rhombohedral BiFeO3 (R3c), neutral O vacancy, O-rich
functional: r²SCAN+U
total moment difference (final − initial): 2 μB

NbRbK₂O₄ (I4̄, no. 82)
functional: GGA-PBEsol
formation energy: -2.19 eV atom⁻¹